First-principles data

| crystal | space group | functional | result |
|---|---|---|---|
| Hf6Ge2B | No. 189 | DFT (r2SCAN) | interband ε2 at 0.5 eV 39; interband ε2 at 0.75 eV 26; interband ε2 at 1 eV 20; interband ε2 at 1.25 eV 17; interband ε2 at 1.5 eV 23; interband ε2 at 2 eV 29 |
| Ti5VC3 | C2/m | DFT (r2SCAN) | interband ε2 at 3 eV 13; interband ε2 at 5 eV 8.2 |
| Sc2Fe3Co | No. 166 | DFT (r2SCAN) | interband ε2 at 3 eV 15; interband ε2 at 5 eV 8.3 |
| ScZrCu4Ga2 | P-6m2 | DFT (r2SCAN) | interband ε2 at 0.5 eV 27; interband ε2 at 0.75 eV 34; interband ε2 at 1 eV 20; interband ε2 at 1.25 eV 16; interband ε2 at 1.5 eV 18; interband ε2 at 2 eV 17 |